DFT results

We ran LDA on Mg2ScZn (P4mm) and found that its unit-cell volume is 76.14 Å³ and its number of formula units Z is 1.
We ran PBEsol on HgS (P3m1) and found that its cell volume is 1021 Å³, its number of atoms in the cell is 40 and its volume per atom is 25.53 Å³.